First-principles data

AgZnSn [I4/mmm]
functional: r²SCAN
electric field gradient Vzz at Ag: 0.91 ×10²¹ V/m²
ηQ(Ag): 0.00
electric field gradient Vzz at Zn: 0.16 ×10²¹ V/m²
ηQ(Zn): 0.00
Zn quadrupolar coupling constant CQ (absolute value): 0.472 MHz
highest nuclear quadrupole resonance frequency of zinc: 0.142 MHz